- FeVO4·H2O (No. 2): r²SCAN+U rms vibrational amplitude of iron along a single axis at T = 0 K 0.041 Å, rms vibrational amplitude of vanadium along a single axis at T = 0 K 0.038 Å, rms vibrational amplitude of oxygen along a single axis at T = 0 K 0.064 Å, rms vibrational amplitude of hydrogen along a single axis at T = 0 K 0.151 Å